Calculated properties

r2SCAN meta-GGA predicts that orthorhombic Al$_{2}$SnO$_{5}$ in #63 has a unit cell volume of 350.1 Å³ and a number of atoms in the cell of 32. r2SCAN meta-GGA predicts that trigonal ordered CdSe$_{0.5}$Te$_{0.5}$ in #156 has a unit cell volume of 128.0 Å³, a number of atoms in the cell of 4 and a volume per atom of 31.99 Å³. DFT (PBE) predicts that tetragonal VNbCN in #123 has a unit cell volume (4 atoms) of 40.12 Å³. r2SCAN meta-GGA predicts that orthorhombic Mn$_{3}$Ni$_{5}$ in #65 has a unit cell volume (16 atoms) of 183.8 Å³ and a volume per atom of 11.49 Å³. PET-MAD-S 1.6 (machine-learned potential) gives cubic TlI a unit cell volume (2 atoms) of 77.14 Å³ and a volume per atom of 38.57 Å³. MACE-MPA-0 (machine-learned potential) predicts that orthorhombic Zr$_{4}$Zn$_{2}$InGa in #65 has a unit cell volume of 312.4 Å³ and a number of formula units Z of 2. r2SCAN meta-GGA gives CrFeAs2 in Pnnm a unit cell volume (Z = 2) of 128.5 Å³. DFT (PBEsol) gives rhombohedral Ca$_{2}$PI in #166 a unit cell volume (hexagonal axes) of 343.6 Å³ and a number of atoms in the cell of 12.